First-principles data

1. wolframite-type ScTaO₄, Sc-on-Ta antisite: r2SCAN with HSE06 band edges (remark: further charges may be stable) zero-phonon line energy E_ZPL for capture of an electron by the defect with charge -1 4.28 eV, Franck-Condon shift dFC for capture of an electron by a center of charge -1 1.17 eV, average phonon energy ⟨ħω⟩ for electron trapping at a defect of charge -1 58 meV, lower limit of the Huang-Rhys parameter for electron capture at q = -1 20.3, classical NMP barrier (e⁻ capture, initial charge state -1) 2.06 eV, peak photon energy emitted if electron capture by the -1 charge state is radiative 3.11 eV
2. monoclinic NaSH in P2₁/m: r2SCAN average Na Bader charge 0.87 e, average H Bader charge -0.09 e, average S Bader charge -0.77 e
3. trigonal LaPtSbO₆ in P312: r2SCAN (remark: signs depend on the cell's orientation) d22 (SHG) 4.04 pm/V
4. rhombohedral NaIBr₆ in R-3: PBEsol static k value 10.7
5. LiCaSn in P-6m2: r2SCAN electrical resistivity at 300 K 54.0 uOhm cm
6. orthorhombic Cr₂Ni₂AgAu₃ in Fmmm: PBEsol net magnetic moment μ 1.02 μB/atom
7. tetragonal ZrNbGe₂Sb₂ in P4mm: PBEsol lowest zone-center optical phonon frequency (negative if imaginary) 103.8 cm⁻¹, phonon contribution to the basal-plane electrical resistivity at 300 K 19.17 uOhm cm, c-axis ρe-ph at 300 K 93.24 uOhm cm, λep 0.213, electron mean free path (EMFP) at 300 K 11.25 nm
8. CrIr3 in Pm-3m: PBEsol electronic mean free path λ at T = 300 K weighted by contribution to the current 8.9 nm, current spin polarization (majority spin positive) 13 %
9. tetragonal BeP₂ in P4₁2₁2: r2SCAN peak center of the strongest Raman line 424 cm⁻¹, percentage contribution of the strongest mode to the total integrated Raman intensity 32, scattering efficiency of the strongest Raman line 1700 ×10⁻⁹ per cm per sr, total Raman scattering efficiency S 5300 ×10⁻⁹ per cm per sr, directionally averaged high-frequency permittivity 8.46
10. a-Si₄₂.₈₆N₅₇.₁₄ (at.%), Pd substitutional on Si, site-averaged: HSE06 (remark: this method failed its lab check in oxides; a learned potential made the glass; only 3 of 6 sites gave a value) effective correlation energy U for charge state -1 1.24 eV
11. orthorhombic HfTa₂C₃ in Immm: r2SCAN+rVV10 average volume per atom 11.4 A^3/atom
12. monoclinic Sc₂GeTe₄ in C2/m: r2SCAN+rVV10 Vzz(Sc) -0.41 ×10²¹ V/m², EFG asymmetry parameter η at the Sc site 0.55, Sc quadrupolar coupling magnitude 2.18 MHz, highest Sc NQR frequency 0.452 MHz, Vzz(Ge) 0.52 ×10²¹ V/m², EFG asymmetry parameter η at the Ge site 0.23